crystal; space group; system; method; relative coherence contribution to the lattice thermal conductivity at 300 K (BTE, r2SCAN, one element's mass changed) [%]; relative weight of four-phonon processes in the scattering of heat-conducting phonons at 300 K after changing the mass of one atomic species (r2SCAN Boltzmann transport) [%]; mean free path above which phonons carry half of the heat at 300 K (Boltzmann transport equation, r²SCAN, altered mass for one element) [nm]; r2SCAN phonon thermal conductivity in the a direction at 300 K from Boltzmann transport theory with one element's mass artificially altered [W/(m·K)]; phonon thermal conductivity along the b axis at T = 300 K from r²SCAN Boltzmann transport calculations with the mass of one atomic species modified [W/(m·K)]; lattice thermal conductivity along the c axis at 300 K (BTE, r2SCAN, one element's mass modified) [W/(m·K)]
CdZnSn2As4; I-4; temperature: 300, mass of: Cd, mass: 200.6; Boltzmann equation in r2SCAN+rVV10, with Cd's mass set to 200.6; 0.89; 15.1; 261.6; 7.84; 7.84; 7.44